{"formula": "FeMnO3", "sg": "R3, No. 146", "xc": "PBEsol+SOC", "net magnetic moment [μB per formula unit]": 3.36}
{"formula": "TiAuTe5", "sg": "Cmcm, No. 63", "xc": "r2SCAN+rVV10", "net moment [μB per formula unit]": 0.00}
{"formula": "V2RhHg2S6", "sg": "C2/m, No. 12", "xc": "r2SCAN+rVV10", "net moment [μB per formula unit]": 1.66}
{"formula": "Co4Ni15Ge", "sg": "P4/mmm", "xc": "r2SCAN", "remark": "the magnetic order is undecided", "magnetic moment per formula unit [μB]": 17.89}